Computed values

Fe2 S5 Sb1 Sc1 [P-1, no. 2] by r²SCAN+rVV10 → total magnetic moment 0.10 μB/formula unit
K1 Sb1 Te2 Zr2 [P-3m1, no. 164] by r²SCAN+rVV10 → total magnetic moment 0.00 μB/formula unit
C1 I1 Lu2 [I41/amd, no. 141] by r2SCAN meta-GGA → total magnetic moment 0.00 μB/formula unit
Gd1 H1 O1 [F-43m, no. 216] by r2SCAN meta-GGA → total magnetic moment 0.00 μB/formula unit
Cr1 O6 Sr2 Ta1 [P4/mbm, no. 127] by HSE06 hybrid DFT (remark: not the ground state) → total magnetic moment 3.0 μB/formula unit
Mo1 O4 Rb2 [Pnma, no. 62] by r²SCAN+rVV10 → total magnetic moment 0.00 μB/formula unit
Cu2 Gd1 O4 [C2/c, no. 15] by r2SCAN meta-GGA → total magnetic moment 0.00 μB/formula unit
Mg1 O8 Ru2 [P1, no. 1] by r²SCAN+rVV10 → total magnetic moment 2.00 μB/formula unit
Ge2 La2 Mg1 [P4/mbm, no. 127] by r²SCAN+rVV10 → total magnetic moment 0.00 μB/formula unit
Heusler Co2FeGe by OFR2 → total magnetic moment 5.81 μB/formula unit
Cu3 Sb3 Y1 [P63/mmc, no. 194] by r²SCAN+rVV10 → total magnetic moment 0.00 μB/formula unit
Fe1 Mn1 Mo1 [R-3m, no. 166] by r2SCAN meta-GGA → total magnetic moment 0.69 μB/formula unit
L10 NiPt by vdW-DF-C09 → total magnetic moment 1.05 μB/formula unit
Cu1 Rb1 Te1 [P63/mmc, no. 194] by DFT (PBE) → total magnetic moment 0.00 μB/formula unit
As1 Cs2 Eu2 Sb1 [P4mm, no. 99] by DFT (PBEsol) (remark: another spin order may be lower) → total magnetic moment 14.00 μB/formula unit
Cs4NaCd3F12 [Im-3m] by r2SCAN meta-GGA → total magnetic moment 1.0 μB/formula unit
F3 Fe2 O3 V1 [P1, no. 1] by r²SCAN+U → total magnetic moment 0.00 μB/formula unit
Cu4 Rh1 [I4/m, no. 87] by r2SCAN meta-GGA → total magnetic moment 0.00 μB/formula unit
Al1 Gd3 O1 [P4/mbm, no. 127] by r2SCAN meta-GGA → total magnetic moment 22.71 μB/formula unit
Cr2 Hf3 Mn7 [R-3m, no. 166] by r2SCAN meta-GGA → total magnetic moment 0.00 μB/formula unit
Be4 K1 P3 [R-3m, no. 166] by r2SCAN meta-GGA → total magnetic moment 0.00 μB/formula unit
K2EuF5 [Pnma] by r2SCAN meta-GGA → total magnetic moment 0.00 μB/formula unit
Li5 N3 Ni3 [P-62m, no. 189] by r2SCAN meta-GGA → total magnetic moment 0.00 μB/formula unit
As4 Cd1 Fe2 Na4 Zn1 [I-42m, no. 121] by DFT (PBE) (remark: not the ground state) → total magnetic moment 6.51 μB/formula unit